Computed values

Task: estimate the r2SCAN meta-GGA result for a (111̄) slab of NaGdI₄ in P2/c.
Answer: γ_surf 0.14 J/m²

Task: estimate the r2SCAN meta-GGA result for La₂InRhO₆ in P2₁/c.
Answer: bulk-to-shear modulus ratio 2.90, longitudinal sound velocity 5.86 km/s, transverse sound velocity 2.85 km/s, mean acoustic wave velocity 3.20 km/s, Debye temperature θD 403 K and minimum phonon thermal conductivity 1.1 W m-1 K-1

Task: estimate the r2SCAN meta-GGA result for NbNi₅ in Cmmm.
Answer: V/N 11.5 Å³ per atom

Task: estimate the r2SCAN meta-GGA result for Ba₄Au₃Ge in Pmm2.
Answer: interband ε2 at 0.5 eV 43, interband ε2 at 0.75 eV 28, interband ε2 at 1 eV 20, interband ε2 at 1.25 eV 16, interband ε2 at 1.5 eV 16 and interband ε2 at 2 eV 10

Q: What does r2SCAN+D4 give for ZrP₂O₆F₂ in P3̄m1?
A: The mass per unit volume is 3.16 g/cm³.

Q: What does r2SCAN meta-GGA give for ZrAlSi in Cmcm?
A: The abs. cross section per particle volume (small sphere in water, 400–700 nm) is 12 μm²/μm³ and the abs. cross section per particle volume (small sphere in water, 700–1350 nm) is 5.6 μm²/μm³.

Q: What does GW (G0W0@r2SCAN) give for RbK₂NaBr₄ in P2/m (fixed RbK₂NaI₄ cell)?
A: The computed band gap Eg is 6.72 eV.

Task: estimate the r2SCAN meta-GGA result for TmPtSi in Pnma.
Answer: density of states at the Fermi level 0.38 per eV per atom

Q: What does r2SCAN meta-GGA give for AgPd(SO₄)₂ in C2/m (300 K)?
A: The frequency below which phonons contribute 90% of κL in 100 nm grains is 225 cm⁻¹.

Q: What does r2SCAN+rVV10 give for ZrS₂ in P3̄m1?
A: The exfoliation energy per unit area is 18.0 meV Å⁻², the per-atom exfoliation energy is 70 meV/atom, the IE (monolayer) is 6.79 eV and the E_vac − E_CBM (monolayer) is 5.27 eV.

Q: What does HSE06 hybrid DFT give for Cu₂MgSnSe₄ in Pmn2₁?
A: The computed band gap Eg is 1.02 eV.

Q: What does r2SCAN+rVV10 give for LuYGeAs in R3m?
A: The shear modulus G is 34 GPa and the modulus of elasticity is 89 GPa.

Q: What does r2SCAN meta-GGA give for Mg2Zr2Ir3 in R-3m?
A: The interband ε2 at 3 eV is 10 and the interband ε2 at 5 eV is 10.

Q: What does r2SCAN meta-GGA give for PbZnSeTe in P2/m?
A: The mass per unit volume is 7.530 g/cm³, the mean NN distance is 2.852 Å, the cell parameter a is 7.193 Å, the cell parameter along the b axis is 4.205 Å, the c-axis length is 7.357 Å and the interaxial angle β in the conventional cell is 108.2 °.

Task: estimate the HSE06 hybrid DFT result for an Y-on-Hf substitution paired with an Al-on-Si substitution (YHf–AlSi) in hafnon (HfSiO₄) (remark: shallow levels aren't counted).
Answer: minimum stable charge -2 e

Task: estimate the r2SCAN meta-GGA result for YSc₆InN₈ in C2/m (biaxially strained by +2% in the (001) plane).
Answer: cell parameter a 10.46 Å, cell parameter along the b axis 4.689 Å, c-axis length 9.069 Å, mass per unit volume 4.898 g/cm³, mean NN distance 2.247 Å and minimum first-shell coordination distance d_min of In 2.233 Å